Simulation summary

compound & space group & system & functional & result \\
\hline
Co6Ta7 & R-3m & +3% uniaxial strain along [0001], other dimensions held & DFT (r2SCAN) & mean distance to the closest neighbouring atom 2.572 Å; shortest Co–X distance (X in the first shell) 2.413 Å; longest Co bond length in the first coordination shell 3.026 Å \\
AlBiO3 & C2/m & +2% biaxial strain in the (001) plane, other dimensions held & DFT (r2SCAN) & mean distance to the closest neighbouring atom 1.940 Å; shortest Al–X distance (X in the first shell) 1.871 Å; longest Al bond length in the first coordination shell 2.009 Å \\
Fe3GeTe2 & P63/mmc & free-standing 2D crystal, 1 layer & r2SCAN+D3(BJ) & mean distance to the closest neighbouring atom 2.457 Å; thickness between the outermost atoms 5.231 Å; unit-cell edge length a 4.033 Å \\
HfTiCr4 & Pmma & -4.5% uniaxial strain along [100], other dimensions held & DFT (r2SCAN) & mean distance to the closest neighbouring atom 2.513 Å; shortest Hf–X distance (X in the first shell) 2.798 Å; longest Hf bond length in the first coordination shell 2.999 Å \\
CuGaMnS3 & P1 & spins up-down-up-down & DFT-PBEsol & mean distance to the closest neighbouring atom 2.276 Å \\
AuBO2 & Cc & on the lattice of AgBO2 & DFT (r2SCAN) & mean distance to the closest neighbouring atom 1.540 Å; mean distance between the gold site and the 2 closest atoms 2.073 Å \\
I2Sr2Te & P-3m1 & +2% biaxial strain in the (0001) plane, other dimensions held & HSE06+D3 & mean distance to the closest neighbouring atom 3.317 Å; shortest Sr–X distance (X in the first shell) 3.300 Å; longest Sr bond length in the first coordination shell 3.385 Å \\
SnTaNbO6 & Cm & +1% biaxial strain in the (001) plane, other dimensions held & hybrid DFT (HSE06) & mean distance to the closest neighbouring atom 1.901 Å \\
S3SrY2(11-20) surface & P-3m1 & 7.9 Å film & DFT (r2SCAN) & mean distance to the closest neighbouring atom 2.745 Å; vertical distance between the film's topmost and bottommost nuclei 6.104 Å; shortest interatomic distance 2.640 Å \\
GaInScY & P4mm & on the lattice of LaYInGa & DFT (r2SCAN) & mean distance to the closest neighbouring atom 3.178 Å; mean distance between the scandium site and the 14 closest atoms 3.427 Å \\
Sc2Te3(010) surface & Immm & 8.7 Å film & hybrid DFT (HSE06) & mean distance to the closest neighbouring atom 2.853 Å; vertical distance between the film's topmost and bottommost nuclei 6.991 Å; shortest interatomic distance 2.779 Å \\
CoNi5Pt(11-20) surface & R3m & 3.8 Å film & DFT-PBEsol & mean distance to the closest neighbouring atom 2.338 Å; vertical distance between the film's topmost and bottommost nuclei 2.769 Å; shortest interatomic distance 2.189 Å \\
Cs2ZnCl3F2 & Amm2 & +1% uniaxial strain along [010], other dimensions held & DFT (r2SCAN) & mean distance to the closest neighbouring atom 2.400 Å; shortest Zn–X distance (X in the first shell) 1.934 Å; longest Zn bond length in the first coordination shell 2.391 Å \\
Nb2Ru(10-10) surface & P-3m1 & 7.8 Å film & DFT (r2SCAN) & mean distance to the closest neighbouring atom 2.612 Å; vertical distance between the film's topmost and bottommost nuclei 6.412 Å; shortest interatomic distance 2.472 Å \\
KLiRhF6 & P312 & (11-20) surface, 7.8 Å film & DFT (r2SCAN) & mean distance to the closest neighbouring atom 1.936 Å; vertical distance between the film's topmost and bottommost nuclei 7.209 Å; shortest interatomic distance 1.710 Å \\
MgV2O5 & Cmcm & +3.38% shear strain between [001] and [100] & DFT (r2SCAN) & mean distance to the closest neighbouring atom 1.803 Å; shortest V–X distance (X in the first shell) 1.633 Å; longest V bond length in the first coordination shell 1.633 Å \\
HfSe4Ta & P-3m1 & on the lattice of TaPtSe4 & r2SCAN+D3(BJ) & mean distance to the closest neighbouring atom 2.615 Å; mean distance between the hafnium site and the 6 closest atoms 2.626 Å \\
O1-NiO2 & P-3m1 & +3% uniaxial strain along [0001], other dimensions held & HSE06+D3 & mean distance to the closest neighbouring atom 1.847 Å; shortest O–X distance (X in the first shell) 1.847 Å; longest O bond length in the first coordination shell 1.847 Å \\
Ag2AuBa3Mg6Pt3 & Fmm2 & +3% biaxial strain in the (010) plane, other dimensions held & DFT (r2SCAN) & mean distance to the closest neighbouring atom 2.900 Å; shortest Au–X distance (X in the first shell) 2.870 Å; longest Au bond length in the first coordination shell 3.008 Å \\